Calculated properties

When tetragonal HfAmBa₂O₆ (#123) is calculated with HSE, the theoretical bandgap energy is 2.50 eV.
When ScAgCuIn (F-43m) is calculated with HSE12, the theoretical bandgap energy is 0.00 eV.
When cubic CuPdRb₂Cl₆ (#225) is calculated with HSE, the theoretical bandgap energy is 0.00 eV.
We ran HSE on HfZr2Pd2Cu2As4 (Pm) and found that its theoretical bandgap energy is 0.00 eV.
When trigonal SnCdPbS₃ (#156) (biaxially strained by +1.5% in the (0001) plane) is calculated with HISS, the theoretical bandgap energy is 1.10 eV.
When orthorhombic Pd₃Sr₂P₃ (#71) is calculated with r²SCAN, the theoretical bandgap energy is 0.00 eV.
When monoclinic La₂O₄ (#12) is calculated with HSE, the theoretical bandgap energy is 5.28 eV.
We ran r²SCAN on Pb3SnSe4 (R-3m) and found that its theoretical bandgap energy is 0.36 eV.
When LiF (Fm-3m) is calculated with r2SCAN0, the theoretical bandgap energy is 13.32 eV. As measured, LiF (Fm-3m) has a band gap of 13.6 eV (direct, at zone centre).
When rhombohedral Mg₂Pb₃Se₂Te₃ (#160) is calculated with r²SCAN, the theoretical bandgap energy is 0.90 eV.
When fcc Ar is calculated with sX-LDA, the theoretical bandgap energy is 9.72 eV. Experimentally, Ar (Fm-3m) has a band gap of 14.15 eV (fcc).
When orthorhombic GaAgSTe (#24) is calculated with HSE, the theoretical bandgap energy is 1.57 eV.
We ran HSE on orthorhombic BaHAsO₄·H₂O (#61) and found that its theoretical bandgap energy is 6.16 eV.
When tetragonal NaCsSb (#139) is calculated with r²SCAN, the theoretical bandgap energy is 0.25 eV.
When triclinic V₂Mg₂O₇ (#2) is calculated with GW (G0W0@r2SCAN), the theoretical bandgap energy is 5.01 eV.
When Zn2GeSiSbP3 (P1) (on the lattice of Zn2SnSiSbP3) is calculated with SCAN0, the theoretical bandgap energy is 2.10 eV.
We ran r²SCAN on triclinic Au₄Ag₁₂Te₇Se (#1) and found that its theoretical bandgap energy is 0.18 eV.
We ran TASK on U2O2Cl5 (Cmmm) (remark: doubtful) and found that its theoretical bandgap energy is 0.00 eV.
We ran HSE on CsCaAs (P4/nmm) and found that its theoretical bandgap energy is 2.29 eV.
We ran r²SCAN on TiNb2Mo (P4/mmm) and found that its theoretical bandgap energy is 0.00 eV.
When monoclinic Sc₂GeTe₄ (#12) is calculated with LC-ωPBE, the theoretical bandgap energy is 4.43 eV.
When tetragonal Mg₂SiTe₄ (#121) is calculated with HSE, the theoretical bandgap energy is 2.39 eV.
When trigonal Sn₂In₆Sr (#164) is calculated with r²SCAN, the theoretical bandgap energy is 0.00 eV.
When monoclinic C₆H₈N₈O₈ (#12) (pressure: 3 GPa) is calculated with DD-PBE0, the theoretical bandgap energy is 2.29 eV.
We ran HSE on tetragonal Ba₄KAs₃O (#140) and found that its theoretical bandgap energy is 1.90 eV.
We ran DSH on monoclinic Au₂MgF₈ (#12) and found that its theoretical bandgap energy is 6.41 eV.
When Tl2LiMnH6 (P-3m1) (on the lattice of Cs2LiMnH6) is calculated with DFT-LDA, the theoretical bandgap energy is 0.00 eV.
When hexagonal BaPo (#194) is calculated with HSE, the theoretical bandgap energy is 2.13 eV.
When trigonal MoV₂Se₄S₂ (#156) is calculated with HSE, the theoretical bandgap energy is 0.86 eV.
We ran HSE on tetragonal GaAl₃Rh₆Fe₂ (#107) and found that its theoretical bandgap energy is 0.00 eV.
We ran HSE on tetragonal AlCuTe₂ (#122) and found that its theoretical bandgap energy is 2.20 eV. Measurements on it find a band gap of 2.06 eV.
When MgCuAgZn6 (Cm) (+0.75% biaxial strain in the (010) plane) is calculated with HSE, the theoretical bandgap energy is 0.00 eV.